{"compound": "COSe", "space_group": "R3m", "method": "rev-vdW-DF2", "unit cell volume (hexagonal axes, Z = 3) [Å³]": 205.5, "volume per atom [Å³]": 22.84}
{"compound": "Cm₃Si₆N₁₁", "space_group": "P4bm", "method": "DFT (r2SCAN)", "unit cell volume [Å³]": 488.4, "number of atoms in the cell": 40}
{"compound": "antiperovskite Sc₃TlC", "method": "LAK", "unit cell volume [Å³]": 96.30, "number of formula units Z": 1}
{"compound": "NbSiO₄", "space_group": "Pmmn", "method": "DFT (r2SCAN)", "unit cell volume [Å³]": 277.7, "number of formula units Z": 4}